Compound	Space group	Functional	Result
Mg<sub>3</sub>Cd<sub>2</sub>HgS<sub>6</sub>	P3m1	PBEsol	unit-cell volume (Z = 1) 284.9 Å³
Au3Cd	I4/mmm	BEEF-vdW	unit-cell volume 154.0 Å³; number of atoms in the cell 8
CaIn<sub>2</sub>S<sub>4</sub> (calcium indium sulfide)	Cccm	r2SCAN+rVV10	unit-cell volume (28 atoms) 670.6 Å³
KCa<sub>3</sub>(CO<sub>3</sub>)<sub>4</sub>	R32	r2SCAN	unit-cell volume (hexagonal axes, 60 atoms) 811.8 Å³
HfSnO<sub>4</sub>	I-4m2	PBEsol	unit-cell volume 166.7 Å³; number of atoms in the cell 12
In<sub>8</sub>Te<sub>3</sub>Se<sub>3</sub>S<sub>2</sub>	P3m1	PBE+D3(BJ)	unit-cell volume (16 atoms) 492.8 Å³; volume per atom 30.80 Å³
In<sub>4</sub>AlGaN<sub>6</sub>	Cm	r2SCAN	unit-cell volume (Z = 2) 332.8 Å³
Mn<sub>4</sub>GeP	Pnma	r2SCAN	unit-cell volume (24 atoms) 332.2 Å³
α-quartz silicon dioxide	P3<sub>2</sub>21	PET-MAD-S 1.6 (machine-learned potential)	unit-cell volume (9 atoms) 113.9 Å³; volume per atom 12.66 Å³
Mg<sub>2</sub>CdHgS<sub>3</sub>Se	Pm	PBEsol	unit-cell volume (8 atoms) 196.5 Å³
triclinic silver dimolybdate	-	r2SCAN	unit-cell volume 297.2 Å³; number of formula units Z 2
PtGe4	Ccce	r2SCAN	unit-cell volume (Z = 4) 355.4 Å³